trigonal Pd3CuIn2 [P3m1]
functional: GGA-PBEsol
volume of the unit cell (6 atoms): 98.36 Å³

monoclinic AgCuZnSiTe4 [Pc]
functional: r²SCAN
volume of the unit cell (16 atoms): 450.9 Å³
volume per atom: 28.18 Å³